LiCrTiS4 [P2/m]
functional: r²SCAN+rVV10
cell volume V (Z = 1): 122.9 Å³

Ag₂Cu₂O₃ (silver copper oxide) [I4₁/amd]
functional: HSE
cell volume V: 375.8 Å³
number of atoms in the cell: 28